compound & symmetry & theory & p-type pinning level E$_{pin}$ − E$_{VBM}$ [eV] & depth of the n-type pinning level below the bottom of the conduction band [eV] \\
\hline
tetragonal Cu$_{2}$BeSnS$_{4}$ & #82 & the study of doping limits (r2SCAN, against HSE06's band edges) & 0.13 & 0.72 \\